Calculated properties

Crystal, Symmetry, Functional, Result
CsCdBr3, P63/mmc, PBEsol, unit cell volume 336.8 Å³; number of atoms in the cell 10; volume per atom 33.68 Å³
Zr2AgAl, P4/mmm, PET-OMAD-S (machine-learned potential), cell volume 75.36 Å³; number of formula units Z 1; volume per atom 18.84 Å³
Sb4S5I2, C2, r²SCAN+rVV10, volume of the unit cell 645.7 Å³; number of atoms in the cell 22
TiIrSi2, P21/m, PBE, conventional cell volume 114.9 Å³; number of formula units Z 2